DFT results

Calculations on Pd13Pt2Au18 (space group P1) (middle pair) with r2SCAN yield a density of states within about 0.4 eV of the Fermi level of 0.683 states/eV per atom.
With PBEsol, we obtain for SnSc₆GeS₄ (space group C2/m) (-2% uniaxial strain parallel to [010]) a density of states within about 0.4 eV of the Fermi level of 0.580 states/eV per atom, an energy relative to the unstrained cell of 0.893 meV/atom and a uniaxial stress, positive in tension of -0.557 GPa.
With PBEsol, we obtain for Ga₇N₅P₂ (space group I4̄m2) (+1% uniaxial strain parallel to [001]) a density of states within about 0.4 eV of the Fermi level of 0.076 states/eV per atom, an energy relative to the unstrained cell of 0.514 meV/atom and a uniaxial stress, positive in tension of 1.165 GPa.
With r2SCAN, we obtain for SnCd5S2Te4 (space group Cm) (on the lattice of SnGe5S2Te4) a density of states within about 0.4 eV of the Fermi level of 0.158 states/eV per atom.
With WC, we obtain for Zn₆RuIrLa₈ (space group Cmmm) a density of states within about 0.4 eV of the Fermi level of 0.807 states/eV per atom.
With GAM, we obtain for Al₃CoTi₂ (space group P6₃/mmc) a density of states within about 0.4 eV of the Fermi level of 0.997 states/eV per atom, a spin polarisation near the Fermi level of -0.90 % and a largest spin moment on one atom of 0.934 μB.
With r2SCAN+D3(BJ)-ATM, we obtain for a niobium-for-gold substitution in A15 AuTa₃ (Nb doping level: 12.5%) a density of states within about 0.4 eV of the Fermi level of 0.973 states/eV per atom.
With PBEsol, we obtain for Nb₂V₂TaSi₁₀ (space group I4/mmm) (at 2.5 GPa) a density of states within about 0.4 eV of the Fermi level of 0.370 states/eV per atom.